Calculated properties

r2SCAN run on hexagonal Hf4AlGeN2 [P-6m2] finished: electrons per atom (filled shells, Ge 4p) = 2.8, band centre from the Fermi level (filled shells, Ge 4p) = -3.61 eV, electrons per atom (filled shells, N 2p) = 4.0, band centre from the Fermi level (filled shells, N 2p) = -5.98 eV
r2SCAN+rVV10 run on triclinic PtWCl6 [P-1] finished: formation energy = -0.89 eV/atom